Simulation summary

Task: estimate the r2SCAN with HSE06 band edges result for a native Y interstitial in orthorhombic yttrium tungstate (No. 60) (growth conditions most conducive to defect formation) (remark: further charges may be stable).
Answer: formation energy with the Fermi level at midgap 2.39 eV

Task: estimate the r2SCAN with HSE06 band edges result for Li at the Mg position in MgZn3O4 (No. 31) (growth conditions most conducive to defect formation) (remark: further charges may be stable).
Answer: formation energy with the Fermi level at midgap 0.69 eV

Task: estimate the r2SCAN with HSE06 band edges result for a S vacancy defect in TlTaS3 (No. 62) (Wyckoff 4c, x = 0.25, y = 0.25, z = 0.79, in the chemical potential limit that most favors the defect) (remark: further charges may be stable).
Answer: formation energy with the Fermi level at midgap -0.03 eV

Task: estimate the r2SCAN with HSE06 band edges result for the H interstitial in Y3CuO6 (No. 2) (in equilibrium with the host's decomposition products).
Answer: formation energy with the Fermi level at midgap 0.45 eV

Task: estimate the r2SCAN with HSE06 band edges result for the H interstitial in Ag2GaBO4 (No. 82) (in equilibrium with the host's decomposition products).
Answer: formation energy with the Fermi level at midgap 1.00 eV

Task: estimate the r2SCAN+rVV10 with HSE06 band edges result for F at the Se position in Ba2HfSe2S2 (No. 139) (growth conditions most conducive to defect formation).
Answer: formation energy with the Fermi level at midgap -0.28 eV

Task: estimate the r2SCAN with HSE06 band edges result for C at the As position in chalcopyrite Ga2AsP (No. 122) (growth conditions most conducive to defect formation).
Answer: formation energy with the Fermi level at midgap 1.31 eV

Q: What does r2SCAN with HSE06 band edges give for N vacancy in Mg2GaPN4 (Pmn21) (site 4b at 0.22 0.81 0.09, in the growth that favours it most) (remark: further charges may be stable)?
A: The formation energy with the Fermi level at midgap is 2.17 eV.